{"compound": "half-Heusler GdPtBi", "method": "DFT-r2SCAN", "modulus of rigidity [GPa]": 44, "Young's modulus E [GPa]": 114}
{"compound": "triclinic BaH3BO4", "space_group": "P-1", "method": "r2SCAN+rVV10", "modulus of rigidity [GPa]": 25, "Young's modulus E [GPa]": 65}
{"compound": "cubic strontium hydride (SrH2)", "space_group": "Fm-3m", "method": "DFT-r2SCAN", "modulus of rigidity [GPa]": 27, "Young's modulus E [GPa]": 64}
{"compound": "LiSc2NbC2", "space_group": "P63/mmc", "method": "DFT-r2SCAN", "modulus of rigidity [GPa]": 36, "Young's modulus E [GPa]": 92}
{"compound": "hexagonal Zr2V3Ir", "space_group": "P6_3/mmc", "method": "DFT-r2SCAN", "modulus of rigidity [GPa]": 64, "Young's modulus E [GPa]": 172}
{"compound": "tetragonal Sr2CdN2", "space_group": "I4/mmm", "system": "no spin", "method": "DFT-r2SCAN", "modulus of rigidity [GPa]": 38, "Young's modulus E [GPa]": 96}
{"compound": "C14 YbOs2", "method": "DFT-r2SCAN", "modulus of rigidity [GPa]": 53, "Young's modulus E [GPa]": 148}
{"compound": "orthorhombic ZrGa2", "space_group": "Cmmm", "method": "DFT-PBE", "modulus of rigidity [GPa]": 64, "Young's modulus E [GPa]": 158}
{"compound": "monoclinic BaTh(PO4)2", "space_group": "C2/c", "method": "r2SCAN+rVV10", "modulus of rigidity [GPa]": 28, "Young's modulus E [GPa]": 75}
{"compound": "beta-TiFeH", "space_group": "Pmma", "method": "DFT-r2SCAN", "modulus of rigidity [GPa]": 88, "Young's modulus E [GPa]": 217}
{"compound": "tetragonal Os8In2P", "space_group": "P4/mmm", "method": "DFT-r2SCAN", "modulus of rigidity [GPa]": 73, "Young's modulus E [GPa]": 201}
{"compound": "tetragonal ZrPd2", "space_group": "I4/mmm", "method": "DFT-r2SCAN", "modulus of rigidity [GPa]": 31, "Young's modulus E [GPa]": 87}
{"compound": "rhombohedral Re3SbS3", "space_group": "R-3", "method": "DFT-r2SCAN", "modulus of rigidity [GPa]": 47, "Young's modulus E [GPa]": 113}
{"compound": "CaIn2As2", "space_group": "P63/mmc", "method": "r2SCAN+rVV10", "modulus of rigidity [GPa]": 35, "Young's modulus E [GPa]": 86}
{"compound": "tetragonal Nb2CrAu2", "space_group": "I4/mmm", "method": "DFT-r2SCAN", "modulus of rigidity [GPa]": 46, "Young's modulus E [GPa]": 128}
{"compound": "tetragonal barium diuranate (BaU2O7)", "space_group": "I4_1/amd", "method": "r2SCAN+rVV10", "modulus of rigidity [GPa]": 44, "Young's modulus E [GPa]": 114}